First-principles data

- Cs2LiAlAs2 (Ibam): GGA-PBEsol dn_avg/dP 34.77 10⁻³ per GPa, stress-optical constant C_max 37.86 per TPa, maximum acousto-optic figure of merit M2 for longitudinal waves 120.42 10⁻¹⁵ s³/kg, maximum n⁷p²/(ρv) for Brillouin scattering 826.9 10⁻⁹ m² s/kg
- Np2Rh2In (P4/mbm): r²SCAN net magnetization 0.00 Bohr magnetons per atom